Simulation summary

Measurements on NH6PO4 (I-42d) find an optical gap of 6.8 eV (approximate one-photon absorption edge). biphosphammite (ammonium dihydrogen phosphate) was studied in HSE06, where its theoretical smallest valence-to-conduction band separation at the same k-point equals 7.64 eV.
Within r2SCAN+U, K2FePt2O6 [C2/m] is found to have a theoretical smallest valence-to-conduction band separation at the same k-point of 1.13 eV and a theoretical Eg^SOC of 1.17 eV.